{"formula": "RbP5", "sg": "Pmc21", "xc": "r2SCAN+rVV10 shifted to the HSE06 gap", "calculated absorption onset relative to the band gap [eV]": 0.03, "threshold energy for direct absorption of 10 per micrometer [eV]": 2.70, "α at 589 nm (direct transitions only) [per μm]": 1.8, "maximum theoretical PV efficiency for a 0.5-micrometer-thick absorber (direct absorption only) [%]": 20.5}
{"formula": "RuIr", "sg": "P-6m2", "xc": "HSE06", "remark": "doubtful: it includes the strain energy of another functional's geometry", "heat of formation [eV/atom]": 0.0}